Simulation summary

DFT-r2SCAN predicts that Zr₂Ir₄GaSi₃ (space group P4̄m2) has a plasma energy ħω_p of 3.85 eV, an rms band velocity at the Fermi level of 4.36 ×10⁵ m/s, a ρ_0λ product of 15.8 ×10⁻¹⁶ Ω m², a plasma frequency along the direction where it is lowest of 2.44 eV, a largest intraband plasma frequency of 4.38 eV and a resistivity–mean free path product along the best axis of 12.4 ×10⁻¹⁶ Ω m². DFT-r2SCAN gives CoAuSe₂ (space group R3̄m) a plasma energy ħω_p of 0.38 eV, an rms band velocity at the Fermi level of 1.76 ×10⁵ m/s, a ρ_0λ product of 641 ×10⁻¹⁶ Ω m², a plasma frequency along the direction where it is lowest of 0.36 eV, a largest intraband plasma frequency of 0.43 eV and a resistivity–mean free path product along the best axis of 527 ×10⁻¹⁶ Ω m². DFT-r2SCAN gives MnGa₄ (space group Im3̄m) a plasma energy ħω_p of 4.16 eV, an rms band velocity at the Fermi level of 7.20 ×10⁵ m/s and a ρ_0λ product of 20.6 ×10⁻¹⁶ Ω m². DFT-r2SCAN predicts that Ba2Zn3Sn5 (space group Ibam) has a plasma energy ħω_p of 4.24 eV, an rms band velocity at the Fermi level of 8.07 ×10⁵ m/s, a ρ_0λ product of 23.8 ×10⁻¹⁶ Ω m², a plasma frequency along the direction where it is lowest of 1.88 eV, a largest intraband plasma frequency of 5.09 eV and a resistivity–mean free path product along the best axis of 17.1 ×10⁻¹⁶ Ω m². DFT-r2SCAN predicts that Am₂Nb₂O₇ (space group Cmc2₁) has a plasma energy ħω_p of 1.20 eV, an rms band velocity at the Fermi level of 1.10 ×10⁵ m/s, a ρ_0λ product of 59.8 ×10⁻¹⁶ Ω m², a plasma frequency along the direction where it is lowest of 0.16 eV, a largest intraband plasma frequency of 1.95 eV and a resistivity–mean free path product along the best axis of 31.9 ×10⁻¹⁶ Ω m². DFT-r2SCAN predicts that Cu₄Au₃Ge (space group P4/mmm) has a plasma energy ħω_p of 7.00 eV, an rms band velocity at the Fermi level of 9.71 ×10⁵ m/s, a ρ_0λ product of 10.2 ×10⁻¹⁶ Ω m², a plasma frequency along the direction where it is lowest of 6.73 eV, a largest intraband plasma frequency of 7.13 eV and a resistivity–mean free path product along the best axis of 9.69 ×10⁻¹⁶ Ω m². r²SCAN+rVV10 gives SrIr (space group R-3m) a plasma energy ħω_p of 3.17 eV, an rms band velocity at the Fermi level of 4.16 ×10⁵ m/s, a ρ_0λ product of 22.0 ×10⁻¹⁶ Ω m², a plasma frequency along the direction where it is lowest of 0.93 eV, a largest intraband plasma frequency of 3.83 eV and a resistivity–mean free path product along the best axis of 15.2 ×10⁻¹⁶ Ω m². DFT-r2SCAN gives LaYSbO2 (space group I4mm) a plasma energy ħω_p of 4.38 eV, an rms band velocity at the Fermi level of 10.3 ×10⁵ m/s, a ρ_0λ product of 26.3 ×10⁻¹⁶ Ω m², a plasma frequency along the direction where it is lowest of 0.36 eV, a largest intraband plasma frequency of 5.36 eV and a resistivity–mean free path product along the best axis of 17.6 ×10⁻¹⁶ Ω m². DFT-r2SCAN predicts that Li₄Au₂CdAl (space group P4̄m2) has a plasma energy ħω_p of 6.38 eV, an rms band velocity at the Fermi level of 8.92 ×10⁵ m/s, a ρ_0λ product of 11.2 ×10⁻¹⁶ Ω m², a plasma frequency along the direction where it is lowest of 5.95 eV, a largest intraband plasma frequency of 6.58 eV and a resistivity–mean free path product along the best axis of 10.4 ×10⁻¹⁶ Ω m². DFT-r2SCAN predicts that HfAu₄Zn₅ (space group P4/mmm) has a plasma energy ħω_p of 6.45 eV, an rms band velocity at the Fermi level of 8.49 ×10⁵ m/s, a ρ_0λ product of 10.6 ×10⁻¹⁶ Ω m², a plasma frequency along the direction where it is lowest of 5.98 eV, a largest intraband plasma frequency of 6.67 eV and a resistivity–mean free path product along the best axis of 9.52 ×10⁻¹⁶ Ω m². DFT-r2SCAN predicts that Fe₃Rh₄Al (space group Pmmm) has a plasma energy ħω_p of 4.37 eV, an rms band velocity at the Fermi level of 3.94 ×10⁵ m/s, a ρ_0λ product of 14.1 ×10⁻¹⁶ Ω m², a plasma frequency along the direction where it is lowest of 3.80 eV, a largest intraband plasma frequency of 4.93 eV and a resistivity–mean free path product along the best axis of 10.1 ×10⁻¹⁶ Ω m². DFT-r2SCAN predicts that Pt₃Bi₂Se₂ (space group I2₁3) has a plasma energy ħω_p of 3.19 eV, an rms band velocity at the Fermi level of 6.37 ×10⁵ m/s and a ρ_0λ product of 32.7 ×10⁻¹⁶ Ω m². DFT-r2SCAN gives Pd₄InGa₃ (space group R3) a plasma energy ħω_p of 4.68 eV, an rms band velocity at the Fermi level of 6.89 ×10⁵ m/s, a ρ_0λ product of 16.1 ×10⁻¹⁶ Ω m², a plasma frequency along the direction where it is lowest of 4.57 eV, a largest intraband plasma frequency of 4.73 eV and a resistivity–mean free path product along the best axis of 15.6 ×10⁻¹⁶ Ω m². DFT-r2SCAN gives Mg₆Ga₅Sn (space group Cmmm) a plasma energy ħω_p of 8.99 eV, an rms band velocity at the Fermi level of 13.1 ×10⁵ m/s, a ρ_0λ product of 8.42 ×10⁻¹⁶ Ω m², a plasma frequency along the direction where it is lowest of 8.52 eV, a largest intraband plasma frequency of 9.28 eV and a resistivity–mean free path product along the best axis of 8.11 ×10⁻¹⁶ Ω m². DFT-r2SCAN predicts that BaNiSn₃ (space group Pmn2₁) has a plasma energy ħω_p of 1.78 eV, an rms band velocity at the Fermi level of 3.59 ×10⁵ m/s, a ρ_0λ product of 61.6 ×10⁻¹⁶ Ω m², a plasma frequency along the direction where it is lowest of 1.46 eV, a largest intraband plasma frequency of 1.93 eV and a resistivity–mean free path product along the best axis of 51.4 ×10⁻¹⁶ Ω m². r²SCAN+rVV10 gives ZnC (space group P3̄m1) a plasma energy ħω_p of 5.94 eV, an rms band velocity at the Fermi level of 11.4 ×10⁵ m/s, a ρ_0λ product of 16.3 ×10⁻¹⁶ Ω m², a plasma frequency along the direction where it is lowest of 1.49 eV, a largest intraband plasma frequency of 7.20 eV and a resistivity–mean free path product along the best axis of 11.1 ×10⁻¹⁶ Ω m². DFT-r2SCAN predicts that Sr₃In₂Si₂ (space group Immm) has a plasma energy ħω_p of 2.41 eV, an rms band velocity at the Fermi level of 5.11 ×10⁵ m/s, a ρ_0λ product of 44.2 ×10⁻¹⁶ Ω m², a plasma frequency along the direction where it is lowest of 0.90 eV, a largest intraband plasma frequency of 3.04 eV and a resistivity–mean free path product along the best axis of 25.1 ×10⁻¹⁶ Ω m². DFT-r2SCAN predicts that La₄NiCu₃ (space group Pm) has a plasma energy ħω_p of 3.00 eV, an rms band velocity at the Fermi level of 2.94 ×10⁵ m/s, a ρ_0λ product of 17.8 ×10⁻¹⁶ Ω m², a plasma frequency along the direction where it is lowest of 2.85 eV, a largest intraband plasma frequency of 3.25 eV and a resistivity–mean free path product along the best axis of 13.6 ×10⁻¹⁶ Ω m². DFT-r2SCAN gives TbFe₆Ga₆ (space group Immm) a plasma energy ħω_p of 3.09 eV, an rms band velocity at the Fermi level of 3.67 ×10⁵ m/s, a ρ_0λ product of 22.4 ×10⁻¹⁶ Ω m², a plasma frequency along the direction where it is lowest of 2.55 eV, a largest intraband plasma frequency of 3.89 eV and a resistivity–mean free path product along the best axis of 17.0 ×10⁻¹⁶ Ω m². DFT-r2SCAN predicts that Y₄Ni₁₀Ga₂₁ (space group C2/m) has a plasma energy ħω_p of 3.63 eV, an rms band velocity at the Fermi level of 5.22 ×10⁵ m/s, a ρ_0λ product of 20.6 ×10⁻¹⁶ Ω m², a plasma frequency along the direction where it is lowest of 1.76 eV, a largest intraband plasma frequency of 5.51 eV and a resistivity–mean free path product along the best axis of 9.37 ×10⁻¹⁶ Ω m². DFT-r2SCAN gives CeTiAsO₂ (space group Cmcm) a plasma energy ħω_p of 1.69 eV, an rms band velocity at the Fermi level of 1.44 ×10⁵ m/s, a ρ_0λ product of 49.1 ×10⁻¹⁶ Ω m², a plasma frequency along the direction where it is lowest of 0.29 eV, a largest intraband plasma frequency of 2.24 eV and a resistivity–mean free path product along the best axis of 31.2 ×10⁻¹⁶ Ω m². DFT-r2SCAN gives Mg₃Rh₅Si₂ (space group P4/mbm) a plasma energy ħω_p of 3.13 eV, an rms band velocity at the Fermi level of 4.17 ×10⁵ m/s, a ρ_0λ product of 23.7 ×10⁻¹⁶ Ω m², a plasma frequency along the direction where it is lowest of 2.48 eV, a largest intraband plasma frequency of 4.13 eV and a resistivity–mean free path product along the best axis of 13.7 ×10⁻¹⁶ Ω m². DFT-r2SCAN gives LaYGa₃ (space group Cmcm) a plasma energy ħω_p of 2.63 eV, an rms band velocity at the Fermi level of 4.04 ×10⁵ m/s, a ρ_0λ product of 30.1 ×10⁻¹⁶ Ω m², a plasma frequency along the direction where it is lowest of 1.80 eV, a largest intraband plasma frequency of 3.33 eV and a resistivity–mean free path product along the best axis of 19.6 ×10⁻¹⁶ Ω m². DFT-r2SCAN gives WCuAl₂ (space group Cmmm) a plasma energy ħω_p of 5.84 eV, an rms band velocity at the Fermi level of 7.20 ×10⁵ m/s, a ρ_0λ product of 10.9 ×10⁻¹⁶ Ω m², a plasma frequency along the direction where it is lowest of 5.58 eV, a largest intraband plasma frequency of 6.19 eV and a resistivity–mean free path product along the best axis of 9.59 ×10⁻¹⁶ Ω m². DFT-r2SCAN gives Y₈PSe₄S₃ (space group R3̄m) a plasma energy ħω_p of 3.68 eV, an rms band velocity at the Fermi level of 5.43 ×10⁵ m/s, a ρ_0λ product of 21.6 ×10⁻¹⁶ Ω m², a plasma frequency along the direction where it is lowest of 2.87 eV, a largest intraband plasma frequency of 4.03 eV and a resistivity–mean free path product along the best axis of 18.4 ×10⁻¹⁶ Ω m². DFT-r2SCAN predicts that BaCo2Ge2 (space group I4/mmm) has a plasma energy ħω_p of 2.39 eV, an rms band velocity at the Fermi level of 3.91 ×10⁵ m/s, a ρ_0λ product of 34.8 ×10⁻¹⁶ Ω m², a plasma frequency along the direction where it is lowest of 2.01 eV, a largest intraband plasma frequency of 3.01 eV and a resistivity–mean free path product along the best axis of 23.3 ×10⁻¹⁶ Ω m². DFT-r2SCAN predicts that D022 VNi₃ has a plasma energy ħω_p of 3.89 eV, an rms band velocity at the Fermi level of 3.42 ×10⁵ m/s, a ρ_0λ product of 12.0 ×10⁻¹⁶ Ω m², a plasma frequency along the direction where it is lowest of 3.88 eV, a largest intraband plasma frequency of 3.91 eV and a resistivity–mean free path product along the best axis of 11.4 ×10⁻¹⁶ Ω m². DFT-r2SCAN gives Ni3AuAs8 (space group R-3) a plasma energy ħω_p of 3.24 eV, an rms band velocity at the Fermi level of 4.85 ×10⁵ m/s, a ρ_0λ product of 23.5 ×10⁻¹⁶ Ω m², a plasma frequency along the direction where it is lowest of 3.23 eV, a largest intraband plasma frequency of 3.24 eV and a resistivity–mean free path product along the best axis of 23.4 ×10⁻¹⁶ Ω m². DFT-r2SCAN gives Zr2Ir3Ge (space group R-3m) a plasma energy ħω_p of 4.45 eV, an rms band velocity at the Fermi level of 5.25 ×10⁵ m/s, a ρ_0λ product of 13.6 ×10⁻¹⁶ Ω m², a plasma frequency along the direction where it is lowest of 3.77 eV, a largest intraband plasma frequency of 5.57 eV and a resistivity–mean free path product along the best axis of 9.71 ×10⁻¹⁶ Ω m². DFT-r2SCAN predicts that ErPd3S4 (space group Pm-3n) has a plasma energy ħω_p of 2.51 eV, an rms band velocity at the Fermi level of 3.01 ×10⁵ m/s and a ρ_0λ product of 27.7 ×10⁻¹⁶ Ω m². DFT-r2SCAN predicts that La₂Pd₄InGa₃ (space group P4̄m2) has a plasma energy ħω_p of 4.37 eV, an rms band velocity at the Fermi level of 4.78 ×10⁵ m/s, a ρ_0λ product of 13.3 ×10⁻¹⁶ Ω m², a plasma frequency along the direction where it is lowest of 3.10 eV, a largest intraband plasma frequency of 4.88 eV and a resistivity–mean free path product along the best axis of 10.5 ×10⁻¹⁶ Ω m². DFT-r2SCAN gives Sr₂PdH₆ (space group I4/mmm) a plasma energy ħω_p of 4.24 eV, an rms band velocity at the Fermi level of 10.9 ×10⁵ m/s, a ρ_0λ product of 30.0 ×10⁻¹⁶ Ω m², a plasma frequency along the direction where it is lowest of 0.48 eV, a largest intraband plasma frequency of 5.18 eV and a resistivity–mean free path product along the best axis of 20.1 ×10⁻¹⁶ Ω m².